Within PET-OMAD-S+D3(BJ) (machine-learned potential), AgCuS (silver copper sulfide) [Pnma, #62] (remark: doubtful: it relaxed to a cell whose proportions differ from the given one's by over 8%) is found to have a volume of the unit cell of 187.4 Å³ and a number of atoms in the cell of 12.

C4H12I4N2 [P-1, #2] was studied in PBEsol, where its volume of the unit cell equals 320.7 Å³ and its number of atoms in the cell equals 22.

huntite-type yttrium gallium borate [R32, #155] was studied in r2SCAN+rVV10, where its volume of the unit cell (hexagonal axes, Z = 3) equals 570.6 Å³.

F6RuV [R-3, #148] was studied in r2SCAN, where its volume of the unit cell (hexagonal axes, Z = 3) equals 293.7 Å³ and its volume per atom equals 12.24 Å³.

MgO3Zn2 [P3m1, #156] was studied in PBEsol, where its volume of the unit cell equals 141.8 Å³ and its number of atoms in the cell equals 12.

CaF7Pu2 [R-3m, #166] was studied in r2SCAN+U, where its volume of the unit cell (hexagonal axes, 30 atoms) equals 484.8 Å³.

Within LDA, Ti2PSb [P63/mmc] is found to have a volume of the unit cell of 136.1 Å³ and a number of atoms in the cell of 8.

Within PBEsol, Hf2Si (dihafnium silicide) [I4/mcm, #140] is found to have a volume of the unit cell of 218.0 Å³, a number of atoms in the cell of 12 and a volume per atom of 18.17 Å³.

Nb4S3SeTi4 [I4mm, #107] was studied in r2SCAN+D3(BJ), where its volume of the unit cell equals 406.9 Å³ and its number of atoms in the cell equals 24.

Cu7Na11O12 [Cm, #8] was studied in r2SCAN+U, where its volume of the unit cell (60 atoms) equals 719.4 Å³ and its volume per atom equals 11.99 Å³.

SSeTi [P63mc, #186] was studied in LDA, where its volume of the unit cell equals 114.9 Å³ and its number of atoms in the cell equals 6.

InIr3V2 [P4/mmm, #123] was studied in PBEsol, where its volume of the unit cell (6 atoms) equals 86.90 Å³.